First-principles data

compound; symmetry; method; result
Li-Ir-In compound LiIrIn2; Fm-3m, #225; DFT-PBE; unit cell volume (Z = 4) 277.9 Å³
β-Nb2C; P-31m, #162; DFT-PBEsol; "cell volume V (Z = 3) 123.5 Å³; volume per atom 13.73 Å³"
low-temperature 2H-BaMnO3; -; r2SCAN+U; "unit cell volume (Z = 6) 413.7 Å³; volume per atom 13.79 Å³"
Cd7Zn24GaPTe31; R3m, #160; HSEsol; conventional cell volume (hexagonal axes, Z = 3) 5551 Å³
Ag2HfAs2O6; C2/m; DFT-r2SCAN; "unit cell volume 371.6 Å³; number of formula units Z 2; volume per atom 16.89 Å³"
BaAu4Sb2 (barium gold antimonide); R-3m, #166; r2SCAN+rVV10; "conventional cell volume (hexagonal axes) 506.9 Å³; number of atoms in the cell 21"
Na2HgCd3Te5; P-1; DFT-r2SCAN; "conventional cell volume 747.6 Å³; number of formula units Z 2"
BaPbCu2O4 (barium lead copper oxide); I4mm, #107; DFT-r2SCAN; volume of the unit cell (16 atoms) 241.8 Å³